When cesium platinum hydride (CsPtH2) [Cmcm, no. 63] (on the lattice of FrPtH2) is calculated with r2SCAN meta-GGA (remark: doubtful: a control may not isolate what it is meant to, or may not be quite as described; without LO-TO splitting), the highest zone-center phonon frequency is 1671 cm⁻¹.

We ran DFT-LDA on indium aluminum arsenide (In3AlAs4) [R3m, no. 160] (remark: without LO-TO splitting) and found that its highest zone-center phonon frequency is 357 cm⁻¹.

When Pd5GeSi4 [P4/mmm, no. 123] is calculated with PET-MAD-S 1.6 (machine-learned potential) (remark: without LO-TO splitting), the highest zone-center phonon frequency is 305 cm⁻¹.

We ran r2SCAN meta-GGA on cadmium mercury zinc selenide (CdHg2Zn2Se5) [R3m, no. 160] (remark: without LO-TO splitting) and found that its highest zone-center phonon frequency is 223 cm⁻¹.

We ran DFT (PBEsol) on lanthanum nickel germanide (LaNiGe) [P-6m2, no. 187] (remark: without LO-TO splitting) and found that its highest zone-center phonon frequency is 242 cm⁻¹.

When L21 NbRu2Al is calculated with HSE06 hybrid DFT (remark: without LO-TO splitting), the highest zone-center phonon frequency is 312 cm⁻¹.

We ran HSE06 hybrid DFT on Al3B2P3As2 [R3m, no. 160] (+1.5% biaxial strain in the (0001) plane) (remark: without LO-TO splitting) and found that its highest zone-center phonon frequency is 758 cm⁻¹.

When Na2ZrO3 [C2/c] is calculated with DFT (PBEsol) (remark: without LO-TO splitting), the highest zone-center phonon frequency is 707 cm⁻¹.

When KV(SO4)2 [R-3, no. 148] is calculated with r2SCAN+U (remark: without LO-TO splitting), the highest zone-center phonon frequency is 1284 cm⁻¹.

When magnesium zinc aluminum oxide (MgZnAl4O8) [R3m, no. 160] is calculated with r2SCAN meta-GGA (remark: without LO-TO splitting), the highest zone-center phonon frequency is 797 cm⁻¹.

We ran MACE-MPA-0 (machine-learned potential) on hafnium vanadium phosphide (HfV6P4) [P-6m2, no. 187] (remark: without LO-TO splitting) and found that its highest zone-center phonon frequency is 476 cm⁻¹.

We ran r2SCAN+rVV10 on AuSb2F12 [P-1] (remark: without LO-TO splitting) and found that its highest zone-center phonon frequency is 700 cm⁻¹.